| crystal | symmetry | case | theory | remark | result | measured |
|---|---|---|---|---|---|---|
| La₃BO₃N₂ | Pnma | 300 K | r²SCAN | - | a-axis phonon thermal conductivity κph 2.5 W/m·K; b-direction phonon thermal conductivity kph 3.8 W/m·K; c-axis phonon thermal conductivity kph 2.4 W/m·K | - |
| Mg3MoN4 | C2/m | at 600 K | r²SCAN | - | a-axis phonon thermal conductivity κph 9.1 W/m·K; b-direction phonon thermal conductivity kph 7.0 W/m·K; c-axis phonon thermal conductivity kph 8.1 W/m·K | - |
| Zn2AlCr3S8 | R-3m | at 300 K | r²SCAN | - | a-axis phonon thermal conductivity κph 19 W/m·K; b-direction phonon thermal conductivity kph 19 W/m·K; c-axis phonon thermal conductivity kph 17 W/m·K | - |
| La₄SiO₈ | Pnma | 600 K | r²SCAN | - | a-axis phonon thermal conductivity κph 1.1 W/m·K; b-direction phonon thermal conductivity kph 1.5 W/m·K; c-axis phonon thermal conductivity kph 1.7 W/m·K | - |
| ZrSnO₄ | I4̄m2 | 600 K | r²SCAN | - | κL 8.9 W/m·K; κ_lat without phonon-isotope scattering 8.9 W/m·K; polycrystalline lattice thermal conductivity (100 nm grain size) 6.9 W/m·K; lattice heat diffusivity 3.3 mm²/s; constant-volume volumetric heat capacity ρc_v 2.72 MJ/(m³ K); anharmonic linewidth/frequency (heat-capacity-weighted, %) 2.9 | - |
| carbon nitride imide (C₂HN₃) | - | 600 K | r²SCAN | - | a-axis phonon thermal conductivity κph 46 W/m·K; b-direction phonon thermal conductivity kph 46 W/m·K | - |
| AuAsO₂ | C2 | 600 K | r²SCAN+rVV10 | - | a-axis phonon thermal conductivity κph 1.8 W/m·K; b-direction phonon thermal conductivity kph 0.90 W/m·K; c-axis phonon thermal conductivity kph 0.70 W/m·K | - |
| celsian (BaAl₂Si₂O₈) | - | 600 K | r²SCAN | - | κL 1.5 W/m·K; κ_lat without phonon-isotope scattering 1.5 W/m·K; polycrystalline lattice thermal conductivity (100 nm grain size) 1.5 W/m·K; lattice heat diffusivity 0.61 mm²/s; constant-volume volumetric heat capacity ρc_v 2.52 MJ/(m³ K); anharmonic linewidth/frequency (heat-capacity-weighted, %) 5.5 | - |
| Rb2Ba6Sb5HO | I4/mcm | at 300 K | r²SCAN+rVV10 | - | a-axis phonon thermal conductivity κph 1.0 W/m·K; b-direction phonon thermal conductivity kph 1.0 W/m·K; c-axis phonon thermal conductivity kph 0.69 W/m·K | - |
| ScOCl | Pmmn | 300 K | r²SCAN+rVV10 | - | κL 8.7 W/m·K; κ_lat without phonon-isotope scattering 8.8 W/m·K; polycrystalline lattice thermal conductivity (100 nm grain size) 6.3 W/m·K; lattice heat diffusivity 4.7 mm²/s; constant-volume volumetric heat capacity ρc_v 1.85 MJ/(m³ K); anharmonic linewidth/frequency (heat-capacity-weighted, %) 2.1 | - |
| Cu₂GeS₃ | Cmc2₁ | 300 K | r²SCAN | - | a-axis phonon thermal conductivity κph 6.8 W/m·K; b-direction phonon thermal conductivity kph 6.7 W/m·K; c-axis phonon thermal conductivity kph 7.0 W/m·K | Cu2GeS3 (high-temperature modification, F-43m): thermal conductivity = 1.2 W/(m K) (sample with excess S); Cu2GeS3 (phase not stated): thermal conductivity = 1.2 W/(m K) (300 K, with excess Ge) |
| ZnScGaO₄ | Imma | 300 K | r²SCAN | - | a-axis phonon thermal conductivity κph 13 W/m·K; b-direction phonon thermal conductivity kph 13 W/m·K; c-axis phonon thermal conductivity kph 13 W/m·K | - |
| AgAsSeO₆ | P312 | 600 K | r²SCAN | - | κL 3.0 W/m·K; κ_lat without phonon-isotope scattering 3.0 W/m·K; polycrystalline lattice thermal conductivity (100 nm grain size) 2.9 W/m·K; lattice heat diffusivity 0.97 mm²/s; constant-volume volumetric heat capacity ρc_v 3.13 MJ/(m³ K); anharmonic linewidth/frequency (heat-capacity-weighted, %) 3.3 | - |
| LaAl(BO3)2 | R-3 | at 600 K | r²SCAN | - | a-axis phonon thermal conductivity κph 3.6 W/m·K; b-direction phonon thermal conductivity kph 3.6 W/m·K; c-axis phonon thermal conductivity kph 2.1 W/m·K | - |
| Ba2InOsO6 | Fm-3m | at 600 K | r²SCAN | - | κL 2.9 W/m·K; κ_lat without phonon-isotope scattering 2.9 W/m·K; polycrystalline lattice thermal conductivity (100 nm grain size) 2.5 W/m·K; lattice heat diffusivity 1.0 mm²/s; constant-volume volumetric heat capacity ρc_v 2.81 MJ/(m³ K); anharmonic linewidth/frequency (heat-capacity-weighted, %) 5.9 | - |
| Er2S3 | Pnma | at 600 K | r²SCAN | - | a-axis phonon thermal conductivity κph 1.5 W/m·K; b-direction phonon thermal conductivity kph 2.2 W/m·K; c-axis phonon thermal conductivity kph 1.5 W/m·K | - |
| Sr₂AgBiO₆ | P2₁/c | 300 K | r²SCAN | - | a-axis phonon thermal conductivity κph 5.3 W/m·K; b-direction phonon thermal conductivity kph 4.8 W/m·K; c-axis phonon thermal conductivity kph 4.0 W/m·K | - |
| Cu₂ZnSnSe₃S | Cm | 300 K | r²SCAN | - | a-axis phonon thermal conductivity κph 6.8 W/m·K; b-direction phonon thermal conductivity kph 6.9 W/m·K; c-axis phonon thermal conductivity kph 6.7 W/m·K | - |
| AuCrSe4 | P2/m | at 600 K | r²SCAN | - | a-axis phonon thermal conductivity κph 2.5 W/m·K; b-direction phonon thermal conductivity kph 11 W/m·K; c-axis phonon thermal conductivity kph 3.3 W/m·K | - |
| Mn₅Ge₂ | Ibam | 600 K | r²SCAN | metallic, and in good metals electrons carry most of the heat; the lattice part leaves out scattering by electrons, so may be too high | a-axis phonon thermal conductivity κph 2.2 W/m·K; b-direction phonon thermal conductivity kph 1.9 W/m·K; c-axis phonon thermal conductivity kph 2.0 W/m·K | - |
| DySCl | P2₁/c | 300 K | r²SCAN | - | κL 2.7 W/m·K; κ_lat without phonon-isotope scattering 2.7 W/m·K; polycrystalline lattice thermal conductivity (100 nm grain size) 2.1 W/m·K; lattice heat diffusivity 1.7 mm²/s; constant-volume volumetric heat capacity ρc_v 1.58 MJ/(m³ K); anharmonic linewidth/frequency (heat-capacity-weighted, %) 2.3 | - |
| CuIn₃P₂S₂ | P4̄m2 | 600 K | r²SCAN | - | κL 3.3 W/m·K; κ_lat without phonon-isotope scattering 3.3 W/m·K; polycrystalline lattice thermal conductivity (100 nm grain size) 2.0 W/m·K; lattice heat diffusivity 1.9 mm²/s; constant-volume volumetric heat capacity ρc_v 1.72 MJ/(m³ K); anharmonic linewidth/frequency (heat-capacity-weighted, %) 4.3 | - |
| MnAlO₃ | P1̄ | 300 K | r²SCAN+U | - | κL 18 W/m·K; κ_lat without phonon-isotope scattering 18 W/m·K; polycrystalline lattice thermal conductivity (100 nm grain size) 11 W/m·K; lattice heat diffusivity 6.0 mm²/s; constant-volume volumetric heat capacity ρc_v 3.07 MJ/(m³ K); anharmonic linewidth/frequency (heat-capacity-weighted, %) 1.1 | - |
| BiSnBS₄ | P2₁ | 300 K | r²SCAN+rVV10 | - | κL 0.81 W/m·K; κ_lat without phonon-isotope scattering 0.82 W/m·K; polycrystalline lattice thermal conductivity (100 nm grain size) 0.67 W/m·K; lattice heat diffusivity 0.53 mm²/s; constant-volume volumetric heat capacity ρc_v 1.52 MJ/(m³ K); anharmonic linewidth/frequency (heat-capacity-weighted, %) 4.0 | - |
| CsScGeS₃ | P2₁/m | 300 K | r²SCAN+rVV10 | - | κL 1.8 W/m·K; κ_lat without phonon-isotope scattering 1.8 W/m·K; polycrystalline lattice thermal conductivity (100 nm grain size) 1.4 W/m·K; lattice heat diffusivity 1.2 mm²/s; constant-volume volumetric heat capacity ρc_v 1.43 MJ/(m³ K); anharmonic linewidth/frequency (heat-capacity-weighted, %) 2.8 | - |
| SbO(AsO4) | C2/c | at 600 K | r²SCAN | - | a-axis phonon thermal conductivity κph 3.6 W/m·K; b-direction phonon thermal conductivity kph 3.4 W/m·K; c-axis phonon thermal conductivity kph 5.0 W/m·K | - |
| SrNi2TeO6 | R3 | at 300 K | r²SCAN+U | - | a-axis phonon thermal conductivity κph 4.7 W/m·K; b-direction phonon thermal conductivity kph 4.7 W/m·K; c-axis phonon thermal conductivity kph 4.7 W/m·K | - |
| MoO₃ | Pna2₁ | 600 K | r²SCAN | - | a-axis phonon thermal conductivity κph 2.4 W/m·K; b-direction phonon thermal conductivity kph 2.1 W/m·K; c-axis phonon thermal conductivity kph 4.2 W/m·K | - |
| Cs2S3 | Cmc21 | at 300 K | r²SCAN+rVV10 | - | κL 0.68 W/m·K; κ_lat without phonon-isotope scattering 0.68 W/m·K; polycrystalline lattice thermal conductivity (100 nm grain size) 0.56 W/m·K; lattice heat diffusivity 0.59 mm²/s; constant-volume volumetric heat capacity ρc_v 1.16 MJ/(m³ K); anharmonic linewidth/frequency (heat-capacity-weighted, %) 6.0 | - |
| Cu₂CdGeSeS₃ | Cm | 300 K | r²SCAN | - | a-axis phonon thermal conductivity κph 4.8 W/m·K; b-direction phonon thermal conductivity kph 4.5 W/m·K; c-axis phonon thermal conductivity kph 3.9 W/m·K | - |
| FeSn2 | I4/mcm | at 600 K | r²SCAN | metallic, and in good metals electrons carry most of the heat; by PBEsol, their part is 21 W/(m K) at 300 K; the lattice part leaves out scattering by electrons, so may be too high | a-axis phonon thermal conductivity κph 2.3 W/m·K; b-direction phonon thermal conductivity kph 2.3 W/m·K; c-axis phonon thermal conductivity kph 2.9 W/m·K | - |
| Ca₂MgBiN | P4/mmm | 300 K | r²SCAN | metallic, and in good metals electrons carry most of the heat; the lattice part leaves out scattering by electrons, so may be too high | κL 5.1 W/m·K; κ_lat without phonon-isotope scattering 5.1 W/m·K; polycrystalline lattice thermal conductivity (100 nm grain size) 3.6 W/m·K; lattice heat diffusivity 2.9 mm²/s; constant-volume volumetric heat capacity ρc_v 1.76 MJ/(m³ K); anharmonic linewidth/frequency (heat-capacity-weighted, %) 2.2 | - |